Calculated properties

crystal, space group, method, remark, magnetic moment [μB per atom], experimental value
La2MnCdAs2O2, P-4m2, r2SCAN, -, 0.00, -
cubic V6AuAs, Pm-3, r2SCAN, -, 0.00, -
orthorhombic HfCo3, Cmcm, r2SCAN, the magnetic order is undecided, 0.81, "HfCo3 (C15, Fd-3m): saturation moment per atom 0.09 μB"
orthorhombic La3Co2TlSn6, Cmmm, r2SCAN+rVV10, the magnetic order is undecided, 0.13, -